Boltzmann transport at a constant relaxation time (r2SCAN's bands fitted to HSE06's, with spin-orbit coupling) predicts that La3GaO6 (Cmc2_1) (temperature: 300, bands: hse06, doping: 19) has a Seebeck coefficient with 10¹⁹ holes per cm³ at 300 K from the bands alone of 499 μV/K, a conductivity mass with 10¹⁹ holes per cm³ at 300 K of 4.00 mₑ, a complexity factor with 10¹⁹ holes per cm³ at 300 K of 1.3, a peak power factor with holes at 300 K for 10 fs of 8.8 μW/(cm K²), a peak power factor with holes at 300 K for 10 fs along the best axis of 19.8 μW/(cm K²) and a ratio of the best axis's peak power factor with holes at 300 K to the worst axis's at that doping of 8.1.